Calculated properties

Calculations on CuNiCo6Al4 [I4/mmm] with r²SCAN (remark: doubtful: the cell and its end members may not have kept one structure) yield a mixing energy relative to CuCo3Al2 and NiCo3Al2 in the P4/mmm structure of 2.377 meV/atom.